DFT results

| Formula | Space group | Theory | Remark | Net moment [μB per formula unit] |
|---|---|---|---|---|
| Sr2CoPO6 | Fm-3m | MS-B86bl | another spin order may be lower | 4.0 |